Computed values

- NiCuSb2 (space group P-3m1): r2SCAN meta-GGA superconducting critical temperature T_c at μ* = 0.10 0.00 K, superconducting critical temperature T_c at μ* = 0.16 0.00 K
- AuLaGe (space group No. 186): r2SCAN meta-GGA superconducting critical temperature T_c at μ* = 0.10 0.00 K, superconducting critical temperature T_c at μ* = 0.16 0.00 K
- SnPt2Si2 (space group No. 194): PBEsol + SOC superconducting critical temperature T_c at μ* = 0.10 0.28 K, superconducting critical temperature T_c at μ* = 0.16 0.00 K
- In7Pt3 (space group No. 229): PBEsol + SOC superconducting critical temperature T_c at μ* = 0.10 0.00 K, superconducting critical temperature T_c at μ* = 0.16 0.00 K
- AlNiY (space group No. 189): r2SCAN meta-GGA superconducting critical temperature T_c at μ* = 0.10 2.7 K, superconducting critical temperature T_c at μ* = 0.16 0.98 K
- NbTi2C (space group No. 12): r2SCAN meta-GGA superconducting critical temperature T_c at μ* = 0.10 5.2 K, superconducting critical temperature T_c at μ* = 0.16 2.6 K
- Nb4SrO6 (space group No. 123): r2SCAN meta-GGA superconducting critical temperature T_c at μ* = 0.10 0.47 K, superconducting critical temperature T_c at μ* = 0.16 0.00 K
- Y2NiIn8 (space group P4/mmm): r2SCAN meta-GGA superconducting critical temperature T_c at μ* = 0.10 0.30 K, superconducting critical temperature T_c at μ* = 0.16 0.00 K
- tetragonal tungsten monoboride: r2SCAN meta-GGA superconducting critical temperature T_c at μ* = 0.10 2.3 K, superconducting critical temperature T_c at μ* = 0.16 0.60 K
- Ir2BaB2 (space group No. 139): PBEsol + SOC superconducting critical temperature T_c at μ* = 0.10 0.00 K, superconducting critical temperature T_c at μ* = 0.16 0.00 K
- In3AgSr2 (space group No. 8): r2SCAN meta-GGA superconducting critical temperature T_c at μ* = 0.10 0.52 K, superconducting critical temperature T_c at μ* = 0.16 0.00 K
- CsCl-type nickel monosilicide: r2SCAN meta-GGA superconducting critical temperature T_c at μ* = 0.10 1.3 K, superconducting critical temperature T_c at μ* = 0.16 0.35 K
- TaFeP (space group Pnma): r2SCAN meta-GGA superconducting critical temperature T_c at μ* = 0.10 0.00 K, superconducting critical temperature T_c at μ* = 0.16 0.00 K
- Ti6Si2B (space group No. 189): r2SCAN meta-GGA superconducting critical temperature T_c at μ* = 0.10 0.00 K, superconducting critical temperature T_c at μ* = 0.16 0.00 K
- Re3N (space group No. 187): PBEsol + SOC superconducting critical temperature T_c at μ* = 0.10 2.2 K, superconducting critical temperature T_c at μ* = 0.16 0.55 K